Q: What does r²SCAN give for monoclinic CoLiMn<sub>2</sub>O<sub>6</sub> [C2/m]?
A: The magnetic moment is 0.00 μB/formula unit.

Q: What does r²SCAN give for tetragonal magnesium selenide [P4<sub>2</sub>/mnm]?
A: The magnetic moment is 0.00 μB/formula unit.

Q: What does rev-vdW-DF2 give for orthorhombic mercuric hydride [Cmc2<sub>1</sub>]?
A: The magnetic moment is 0.00 μB/formula unit.

Task: estimate the r2SCAN+rVV10 result for Sr2PaCl8 [C2/m].
Answer: magnetic moment 1.00 μB/formula unit

Task: estimate the r²SCAN result for orthorhombic Fe<sub>6</sub>IrPt<sub>5</sub> [Immm].
Answer: magnetic moment 0.00 μB/formula unit

Task: estimate the r²SCAN result for Li2In3Ge3 [P-6m2].
Answer: magnetic moment 0.00 μB/formula unit

Q: What does r2SCAN+rVV10 give for cubic HgI<sub>32</sub>K<sub>24</sub>Mg<sub>3</sub> [Pm-3m]?
A: The magnetic moment is 0.00 μB/formula unit.

Task: estimate the PBE result for rhombohedral CoFe<sub>2</sub>Pd [R3m] (remark: another spin order may be lower).
Answer: magnetic moment 7.51 μB/formula unit

Q: What does r²SCAN give for monoclinic O<sub>4</sub>Rb<sub>4</sub>Ru [C2/m] (remark: other calculations of this phase find no net moment)?
A: The magnetic moment is 2.00 μB/formula unit.

Q: What does optB88-vdW give for orthorhombic Ni<sub>3</sub>Pt<sub>5</sub> [Cmmm]?
A: The magnetic moment is 3.10 μB/formula unit.

Task: estimate the r2SCAN+rVV10 result for trigonal HLiSe [P-3m1].
Answer: magnetic moment 0.00 μB/formula unit

Q: What does r²SCAN give for tetragonal SCOC [I4/mmm] (remark: in its own antiferromagnetic order)?
A: The magnetic moment is 0.00 μB/formula unit.

Task: estimate the r²SCAN result for orthorhombic K<sub>2</sub>Pd<sub>3</sub>S<sub>4</sub> [Fddd].
Answer: magnetic moment 0.00 μB/formula unit

Task: estimate the HSE06 result for monoclinic Al<sub>3</sub>Co<sub>2</sub>Fe<sub>7</sub> [Cm] (remark: another spin order may be lower).
Answer: magnetic moment 22.06 μB/formula unit

Q: What does r²SCAN give for cubic CaCu<sub>4</sub>Mg [F-43m]?
A: The magnetic moment is 0.00 μB/formula unit.

Q: What does r²SCAN give for cubic AcMg [Pm-3m]?
A: The magnetic moment is 0.00 μB/formula unit.